* cubic EuHg (Pm-3m), initial structure: CsCl type: r²SCAN theoretical band gap 0.00 eV